Simulation summary

Mo2SeS3 [P3m1], calculated at 600 K by r²SCAN+rVV10 -> third-order anharmonic force in classically sampled thermal configurations as a percent of the harmonic force 17, percentage contribution of four-phonon processes to the scattering of heat-carrying phonons 5, 100 × κC/(κP + κC) 0.00
Ca3Cu2Zn2P4 [P-3m1], (0001) surface, ending in Zn over P by r2SCAN -> isotropic part of the surface stress tensor (positive for tension) 0.8 N/m
La2PtCu3 [Imm2] by r2SCAN -> net spin moment 0.00 Bohr magnetons per atom
graţianite (Bi2MnS4) by r²SCAN+rVV10 (remark: without scattering by spins) -> lattice thermal conductivity along the a axis at room temperature from the Boltzmann transport equation with r2SCAN 1.33 W m-1 K-1, lattice thermal cond. κ_latt ∥ b (T = 300 K, r2SCAN, Boltzmann eq.) 2.06 W m-1 K-1, lattice thermal conductivity κL in the c direction at room temperature from the phonon BTE with the r2SCAN functional 0.92 W m-1 K-1, isotropic average of the lattice thermal conductivity tensor at room temperature without isotopic disorder (phonon Boltzmann equation, r2SCAN meta-GGA) 1.43 W m-1 K-1, r2SCAN Boltzmann-transport lattice thermal conductivity κl along the best-conducting direction at room temperature 2.06 W m-1 K-1